Sn3Se4 (C2/m) / GGA-PBEsol / cell volume (14 atoms): 382.0 Å³
Na₂Ga (I4/mcm, tetragonal) / DFT-LDA / cell volume (12 atoms): 301.2 Å³